r2SCAN run on Sc3Sn5 (Fddd) finished: conventional cell volume (Z = 8) = 1576 Å³
PET-OMAD-S (machine-learned potential) run on ZrRu₂Ge (P4/mmm) finished: cell volume V = 59.82 Å³, number of atoms in the cell = 4
r2SCAN run on Ti₃NbAl₄ (C2) finished: volume of the conventional unit cell (Z = 2) = 261.4 Å³, volume per atom = 16.34 Å³
revTPSS run on spinel zinc cobaltite finished: volume of the unit cell (Z = 8) = 530.9 Å³
r2SCAN+rVV10 run on K₂AgAu (Fm-3m) finished: unit cell volume (Z = 4) = 479.8 Å³
r2SCAN run on Ti₂Ge (P6₃/mmc) finished: volume of the unit cell (6 atoms) = 93.78 Å³
PBE run on Sc₂NiGe (Pnma) finished: unit-cell volume (16 atoms) = 297.1 Å³, volume per atom = 18.57 Å³
PBEsol run on ZrMo₃V₂N₆ (P3m1) finished: cell volume = 115.9 Å³, number of formula units Z = 1
LDA run on SnZnSeTe (P63mc) finished: unit cell volume (Z = 2) = 221.9 Å³, volume per atom = 27.74 Å³
r2SCAN run on InSbO2 (R-3m) finished: unit cell volume (hexagonal axes, 12 atoms) = 192.0 Å³, volume per atom = 16.00 Å³
r2SCAN run on KRbAg₂O₄ (Amm2) finished: cell volume V = 320.2 Å³, number of formula units Z = 2
PBE+D3 run on chalcopyrite copper gallium diselenide (I-42d) finished: conventional cell volume = 347.5 Å³, number of atoms in the cell = 16
r2SCAN+rVV10 run on PrPd₆In₆ (P6/mmm) finished: conventional cell volume = 247.7 Å³, number of atoms in the cell = 13
r2SCAN+SOC run on Ag2ZnSnS4 (Pc) finished: volume of the unit cell = 368.3 Å³, number of atoms in the cell = 16
optB88-vdW run on yttrium orthoaluminate (Imma) finished: volume of the unit cell (Z = 4) = 205.4 Å³, volume per atom = 10.27 Å³
HSE06 run on ScInS3 (Cmc21) finished: unit cell volume (Z = 4) = 504.2 Å³, volume per atom = 25.21 Å³